DFT results

trigonal BiSb3Te4I4 (space group P3m1); r²SCAN+D3(BJ); cell volume V (12 atoms): 443.5 Å³
hexagonal zinc monosulfide (space group P63/mmc); PET-MAD-S 1.6 (machine-learned potential); volume of the conventional unit cell (Z = 2): 65.60 Å³; volume per atom: 16.40 Å³